Computed values

Co₄GaY₄ (space group C2/m, #12) by r²SCAN → volumetric mass density 6.21 g cm⁻³, energy relative to the most stable decomposition products 56 meV/atom, cohesive energy (E_coh) 4.47 eV per atom, density of states at the Fermi level 0.60 per eV per atom
Co₂Ni₉O₁₂ (space group C2/m, #12) by r²SCAN+U → volumetric mass density 6.55 g cm⁻³, energy relative to the most stable decomposition products 57 meV/atom
Ag₂O₃ (space group Fdd2, #43) by r²SCAN → volumetric mass density 7.00 g cm⁻³, energy relative to the most stable decomposition products 82 meV/atom, cohesive energy (E_coh) 2.88 eV per atom; vs experiment: density 7.084 g/cm³
Ge₃Hf₄SiTa₄ (space group Amm2, #38) by PBEsol → volumetric mass density 13.11 g cm⁻³, ⟨d_NN⟩ 2.725 Å, lattice constant a 5.404 Å, b 5.405 Å, lattice parameter c 14.60 Å, average distance from the Hf site to its 5 nearest neighbors 2.764 Å
NiSc4N3 (space group P4/mmm) by r²SCAN → volumetric mass density 4.60 g cm⁻³, energy relative to the most stable decomposition products 97 meV/atom, cohesive energy (E_coh) 6.04 eV per atom, density of states at the Fermi level 0.23 per eV per atom
Rh11PdIn20Ga4Te4 (space group Amm2) by r²SCAN → volumetric mass density 8.83 g cm⁻³, energy relative to the most stable decomposition products 69 meV/atom, cohesive energy (E_coh) 3.75 eV per atom, density of states at the Fermi level 0.25 per eV per atom
Hg4S2SeTe (space group C2/m) by r²SCAN → volumetric mass density 9.455 g cm⁻³, ⟨d_NN⟩ 2.765 Å, lattice constant a 13.51 Å, b 4.015 Å, lattice parameter c 7.051 Å, β angle of the conventional unit cell 99.68 degrees
Cr₂HN₂Ti (space group P3̄m1, #164) by PBEsol → volumetric mass density 6.31 g cm⁻³, energy relative to the most stable decomposition products 38 meV/atom, density of states at the Fermi level 0.61 per eV per atom
Zr5O2 (space group C2/c) by r²SCAN → volumetric mass density 6.77 g cm⁻³, energy relative to the most stable decomposition products 6 meV/atom, cohesive energy (E_coh) 6.58 eV per atom, density of states at the Fermi level 0.34 per eV per atom
Br₃ClN₄Th₄ (space group I4mm, #107) by r²SCAN → volumetric mass density 8.171 g cm⁻³, ⟨d_NN⟩ 2.668 Å, lattice constant a 5.780 Å, lattice parameter c 15.32 Å, Cl–neighbour distance averaged over the 13 closest atoms 3.441 Å, Br–neighbour distance averaged over the 13 closest atoms 3.477 Å
Fe₈Si (space group I4/mmm, #139) by r²SCAN (remark: elastically unstable) → volumetric mass density 7.47 g cm⁻³
glassy tantalum silicon hafnium oxide (Si/(Ta+Si+Hf) = 0.39, Hf/(Ta+Si+Hf) = 0.21) by r²SCAN+rVV10 (remark: a learned potential made the glass) → specific mass 5.62 g cm⁻³
NiO₂ (space group C2/m, #12) by r²SCAN → volumetric mass density 5.70 g cm⁻³, cohesive energy (E_coh) 4.27 eV per atom
wolframite-type MnMoO₄ by r²SCAN+U+rVV10 → volumetric mass density 5.26 g cm⁻³, energy relative to the most stable decomposition products -83 meV/atom; vs experiment: MnMoO4 (monoclinic, C2/m): density 4.05 g/cm³ (298 K)
Al₄CuFe₃ (space group P4/mmm, #123) by r²SCAN → volumetric mass density 5.66 g cm⁻³, energy relative to the most stable decomposition products 13 meV/atom, cohesive energy (E_coh) 4.27 eV per atom, density of states at the Fermi level 0.43 per eV per atom
Sc3Ni5Cu7Cd3 (space group Amm2) by r²SCAN+rVV10 → volumetric mass density 7.65 g cm⁻³, energy relative to the most stable decomposition products 186 meV/atom, cohesive energy (E_coh) 3.99 eV per atom, density of states at the Fermi level 0.58 per eV per atom
glassy titanium bismuth silicon niobium oxide (Bi/(Ti+Bi+Si+Nb) = 0.15, Si/(Ti+Bi+Si+Nb) = 0.13, Nb/(Ti+Bi+Si+Nb) = 0.09) by r²SCAN+rVV10 (remark: a learned potential made the glass) → gravimetric density 4.655 g cm⁻³, E 97.762 GPa, mean cation coordination number 5.430, bond length averaged over all bonds 1.973 Å, formation energy per atom (E_form) -2.959 eV per atom
CaCoIn5 (space group P4/mmm) by r²SCAN → volumetric mass density 7.08 g cm⁻³, energy relative to the most stable decomposition products 31 meV/atom, cohesive energy (E_coh) 2.92 eV per atom, density of states at the Fermi level 0.35 per eV per atom
In₇O₈Si₂ (space group Fm3̄m, #225) by PBEsol → volumetric mass density 5.95 g cm⁻³, energy relative to the most stable decomposition products 210 meV/atom, density of states at the Fermi level 0.26 per eV per atom
Ag₂Li₄Mg₂Na₃SrTe₈ (space group Pm, #6) by r²SCAN → volumetric mass density 4.23 g cm⁻³, energy relative to the most stable decomposition products 81 meV/atom, cohesive energy (E_coh) 2.91 eV per atom, density of states at the Fermi level 0.16 per eV per atom
AuNiRhSn (space group F4̄3m, #216) by r²SCAN (remark: elastically unstable) → volumetric mass density 12.9 g cm⁻³
melt-quenched amorphous Zr0.53Hf0.4La0.07OxNy (N/(N+O) = 0.5) by r²SCAN+rVV10 (remark: a learned potential made the glass) → specific mass 7.51 g cm⁻³
half-Heusler PdSnZr by r²SCAN → volumetric mass density 8.18 g cm⁻³, energy relative to the most stable decomposition products -164 meV/atom, cohesive energy (E_coh) 5.21 eV per atom; vs experiment: density 8.32 g/cm³ (AgAsMg type, powder, X-ray density)
SrMgAg2 (space group Pmma) by r²SCAN → volumetric mass density 5.34 g cm⁻³, energy relative to the most stable decomposition products 104 meV/atom, cohesive energy (E_coh) 2.46 eV per atom, density of states at the Fermi level 0.42 per eV per atom